Computed values

Task: estimate the DFT (PBEsol) result for CaPt₅Sb (No. 2).
Answer: N(E) within ~0.4 eV of E_F 0.626 states/eV per atom

Task: estimate the r2SCAN meta-GGA result for HgIr(PO₄)₂ (No. 12).
Answer: mercury 5d density of states at the Fermi energy per eV per mercury atom 0.006, iridium 5d density of states at the Fermi energy per eV per iridium atom 1.40, phosphorus 3p density of states at the Fermi energy per eV per phosphorus atom 0.013 and oxygen 2p density of states at the Fermi energy per eV per oxygen atom 0.11

Task: estimate the HSE06 hybrid DFT result for CaMn₂Bi₂ (No. 164).
Answer: computed band gap 0.9 eV

Task: estimate the r2SCAN meta-GGA result for LaFeSi2 (R-3m).
Answer: plasma frequency 2.99 eV, rms electron group velocity at E_F 3.60 ×10⁵ m/s, product of electrical resistivity ρ and carrier mean free path λ 21.2 ×10⁻¹⁶ Ω m², lowest Drude plasma frequency 2.14 eV, maximum plasma frequency 3.34 eV and figure of merit ρλ along the optimal transport axis 17.5 ×10⁻¹⁶ Ω m²

Task: estimate the r2SCAN+rVV10 result for Bi4InTe7 (P-3m1).
Answer: net magnetization 0.0 Bohr magnetons per atom

Q: What does r2SCAN meta-GGA give for SrScAl4 (F-43m)?
A: The C11 is 129 GPa, the C12 is 39.2 GPa and the C44 is 45.4 GPa.

Q: What does r2SCAN meta-GGA give for Ta₂V₃Mo (No. 166)?
A: The tantalum 5d density of states at the Fermi energy per eV per tantalum atom is 0.16, the vanadium 3d density of states at the Fermi energy per eV per vanadium atom is 0.40 and the molybdenum 4d density of states at the Fermi energy per eV per molybdenum atom is 0.14.

Q: What does r2SCAN shifted to the HSE06 gap give for Tl2Mg(SO4)2·6H2O (P21/c)?
A: The photon energy at which the direct absorption coefficient reaches 1 μm⁻¹ is 6.29 eV, the computed absorption onset relative to the band gap is 0.19 eV, the photon energy at which the direct absorption coefficient reaches 10 μm⁻¹ is 6.62 eV, the direct absorption coefficient at 589 nm is 0.00 per μm and the maximum theoretical PV efficiency for a 0.5-micrometer-thick absorber (direct absorption only) is 0.0 %.

Task: estimate the r2SCAN+rVV10 result for TlLaCdCl₆ (No. 163).
Answer: 4d orbital population per Cd atom (occupied states) 10, normalized first moment of the occupied Cd 4d projected density of states about the VBM -6.97 eV, 3p orbital population per Cl atom (occupied states) 5.5 and normalized first moment of the occupied Cl 3p projected density of states about the VBM -1.79 eV

Task: estimate the HSE06 hybrid DFT result for CaSc₂O₄ (calcium scandate) (No. 62).
Answer: net magnetization 0.0 Bohr magnetons per atom

Q: What does r2SCAN shifted to the HSE06 gap give for RbLa₃F₁₀ (No. 225)?
A: The photon energy at which the direct absorption coefficient reaches 10 μm⁻¹ is 9.07 eV, the direct absorption coefficient at 589 nm is 0.00 per μm and the maximum theoretical PV efficiency for a 0.5-micrometer-thick absorber (direct absorption only) is 0.0 %.

Q: What does r2SCAN + spin-orbit coupling give for holes in DyPdSb (P63mc) (remark: The undoped crystal's own electrons and holes change the coefficient by 10 μV/K or more up to 10²⁰ per cm³ at 300 K, up to 10²⁰ at 600 K and up to 10²⁰ at 900 K, and the second set's often at heavier doping and lower temperature too. Those values, of which some even have their sign reversed, hang on the overlap, and on giving electrons and holes the same relaxation time. In the DFT code and without spin-orbit coupling, HSE06 gives these bands no gap)?
A: The absolute Seebeck coefficient S(T = 600 K) at doping level N = 1e+18 cm⁻³ is -9 μV K⁻¹, the absolute Seebeck coefficient S(T = 600 K) at doping level N = 1e+19 cm⁻³ is -7 μV K⁻¹, the absolute Seebeck coefficient S(T = 600 K) at doping level N = 1e+20 cm⁻³ is 11 μV K⁻¹ and the absolute Seebeck coefficient S(T = 600 K) at doping level N = 1e+21 cm⁻³ is 33 μV K⁻¹.

Q: What does r2SCAN meta-GGA give for K₃AgF₆ (No. 14)?
A: The Curie–Weiss θ is -1.2 K.

Q: What does r2SCAN+rVV10 give for AgInSbSe₄ (No. 74)?
A: The L* is 65, the a* coordinate in CIELAB color space is 0.00, the CIELAB b* is -6 and the CIELAB chroma is 6.

Q: What does r2SCAN meta-GGA give for YZn₂Al (No. 63) (remark: metallic, and in good metals electrons carry most of the heat)?
A: The bulk-to-shear modulus ratio is 1.42, the longitudinal sound velocity is 5.40 km/s, the shear-wave speed c_s is 3.25 km/s, the Debye-averaged speed of sound is 3.60 km/s, the Debye temperature (Θ_D) is 405 K and the glass limit of κ_lat is 0.95 W/m-K.

Task: estimate the r2SCAN+rVV10 with HSE06 band edges result for gallium at the tin position (Ga_Sn) in 4H-tin disulfide (No. 186) (Δμ at the growth limit of lowest defect ΔH_f).
Answer: E_f(q = +1, E_F = E_VBM) 1.08 eV, E_f(q = 0, E_F = E_VBM) 1.47 eV and E_f(q = -1, E_F = E_VBM) 2.23 eV

Q: What does r2SCAN meta-GGA give for CuAgZn4 (P4/mmm)?
A: The principal component of the electric field gradient at the copper site is 0.73 ×10²¹ V/m², the EFG asymmetry parameter η at the Cu site is 0.00, the magnitude of C_Q(Cu) is 3.89 MHz, the highest-frequency Cu NQR line is 1.94 MHz, the principal component of the electric field gradient at the silver site is 1.92 ×10²¹ V/m² and the EFG asymmetry parameter η at the Ag site is 0.00.

Task: estimate the r2SCAN meta-GGA result for Ba2Zn2As2O (C2/m).
Answer: shortest Zn–O distance 2.07 Å, shortest Zn–As distance 2.48 Å and shortest Ba–O distance 2.81 Å

Task: estimate the r2SCAN meta-GGA result for YScAl (No. 189).
Answer: magnetic moment at the Y site 0.30 Bohr magnetons and magnetic moment at the Sc site 0.41 Bohr magnetons

Q: What does r2SCAN+rVV10 give for a-SiYOxNy (Si:Y = 72:28, O:N = 77:23) (remark: a learned potential made the glass; this method failed its lab check; its conductivities tend to be low)?
A: The κ_AF at 600 K is 0.971 W/m-K.

Q: What does r2SCAN meta-GGA give for Ti₃ZnAl₂ (No. 65)?
A: The C11 is 169 GPa, the C12 is 99.3 GPa, the C13 is 70.6 GPa, the C22 is 169 GPa, the C23 is 71.0 GPa and the C33 is 205 GPa.

Q: What does r2SCAN+rVV10 with HSE06 band edges give for a film of cubic ScSe(100) on cubic TiPtSn(100) (remark: this method failed a lab check: a barrier's change between two metals on one substrate)?
A: The barrier height Φ_Bn is 0.684 eV and the barrier height Φ_Bp is 0.522 eV.

Q: What does HSE06 hybrid DFT give for Dy on Sn's site in ZrSnF6 (P2/c) (remark: 4f levels left out)?
A: The ε(+/-) − E_v is 3.89 eV and the E_c − ε(+/-) is 1.14 eV.

Q: What does HSE06 + spin-orbit coupling give for the In₀.₁₂₅Al₀.₈₇₅P₀.₂₅Sb₀.₇₅/GaAs₀.₃₁₂₅P₀.₁₈₇₅Sb₀.₅ interface on InP(001)?
A: The ΔE_c (GaAs₀.₃₁₂₅P₀.₁₈₇₅Sb₀.₅ relative to In₀.₁₂₅Al₀.₈₇₅P₀.₂₅Sb₀.₇₅) is -0.235 eV, the ΔE_v (In₀.₁₂₅Al₀.₈₇₅P₀.₂₅Sb₀.₇₅ relative to GaAs₀.₃₁₂₅P₀.₁₈₇₅Sb₀.₅) is -0.0943 eV, the computed bandgap of In₀.₁₂₅Al₀.₈₇₅P₀.₂₅Sb₀.₇₅ is 1.20 eV and the computed bandgap of GaAs₀.₃₁₂₅P₀.₁₈₇₅Sb₀.₅ is 0.866 eV.